Simulation summary

formula; symmetry; theory; remark; ratio of bulk modulus to shear modulus; longitudinal sound velocity [km s⁻¹]; speed of sound (transverse waves) [km s⁻¹]; average elastic wave velocity vm [km s⁻¹]; θ_Debye [K]; minimum lattice thermal conductivity [W/m-K]; measured
Zn2Au4MgBa; R-3m; r²SCAN; metallic, and in good metals electrons carry most of the heat; 3.17; 2.88; 1.36; 1.53; 165; 0.41; -
Sc3AsP2; P-3m1; r²SCAN; metallic, and in good metals electrons carry most of the heat; 1.49; 6.94; 4.13; 4.57; 507; 1.2; -
Au3AgPd4; P2/m; r²SCAN; metallic, and in good metals electrons carry most of the heat; 3.72; 3.89; 1.73; 1.95; 230; 0.64; -
Mn5FeCo6; Cmmm; r²SCAN; metallic, and in good metals electrons carry most of the heat; 1.81; 6.61; 3.73; 4.15; 548; 1.5; -
Pt4NiCo5; Pmmm; r²SCAN; metallic, and in good metals electrons carry most of the heat; 2.43; 4.89; 2.52; 2.82; 358; 1.0; -
IrRh2Ni5; I4/mmm; r²SCAN; metallic, and in good metals electrons carry most of the heat; 2.14; 5.62; 3.02; 3.37; 437; 1.2; -
AuAgCa6; I4/mmm; r²SCAN; metallic, and in good metals electrons carry most of the heat; 2.09; 3.52; 1.90; 2.13; 197; 0.40; -
Ga4Nb2Zr; I4/mmm; r²SCAN; metallic, and in good metals electrons carry most of the heat; 1.67; 5.79; 3.34; 3.71; 429; 1.0; -
CuPdMg2; P4/mmm; r²SCAN; metallic, and in good metals electrons carry most of the heat; 2.58; 4.82; 2.44; 2.73; 326; 0.87; -
Mg9LaSr2; R-3m; r²SCAN; metallic, and in good metals electrons carry most of the heat; 1.82; 4.69; 2.64; 2.94; 285; 0.59; -
Rh2ZrCa; P4/mmm; r²SCAN; metallic, and in good metals electrons carry most of the heat; 2.57; 4.70; 2.38; 2.67; 298; 0.74; -
CaFeP2O7; P-1; r²SCAN+U; -; 2.18; 6.12; 3.26; 3.64; 480; 1.4; -
ZnNb5; P4/mmm; r²SCAN; metallic, and in good metals electrons carry most of the heat; 4.24; 5.11; 2.17; 2.45; 282; 0.78; -
NiMoNb6; I4/mmm; r²SCAN; metallic, and in good metals electrons carry most of the heat; 3.23; 5.55; 2.60; 2.93; 340; 0.91; -
molybdenum trioxide (MoO3); P-1; r²SCAN; -; 1.04; 4.25; 2.75; 3.02; 379; 0.96; MoO3 (Pnma): Debye temperature = 340 K (calorimetric, specific heat)
Ga2Zn2MgY; P-3m1; r²SCAN; metallic, and in good metals electrons carry most of the heat; 1.44; 4.98; 2.99; 3.31; 373; 0.88; -
La6As2Te3S; C2/m; r²SCAN+rVV10; metallic, and in good metals electrons carry most of the heat; 1.82; 4.31; 2.43; 2.70; 256; 0.52; -
GaAgSc3; Cmcm; r²SCAN; metallic, and in good metals electrons carry most of the heat; 1.96; 5.09; 2.81; 3.13; 340; 0.79; -
Sr2Ag2Ge; C2/c; r²SCAN; metallic, and in good metals electrons carry most of the heat; 2.50; 3.45; 1.76; 1.98; 199; 0.45; -
C12H8CdI2N4O; P21; r²SCAN+rVV10; -; 3.33; 2.73; 1.26; 1.42; 175; 0.50; -
Ca2MgIr4P3; P-4m2; r²SCAN; metallic, and in good metals electrons carry most of the heat; 2.50; 5.02; 2.56; 2.87; 336; 0.87; -
BiMgBa2As; Cmc2_1; r²SCAN+rVV10; -; 1.71; 3.39; 1.94; 2.16; 195; 0.37; -
stillwellite-type lanthanum borogermanate; P3_1; r²SCAN; -; 2.20; 6.67; 3.55; 3.97; 513; 1.4; -
Na2N2O3·H2O; Pbcm; r²SCAN; -; 3.00; 5.08; 2.44; 2.75; 378; 1.2; -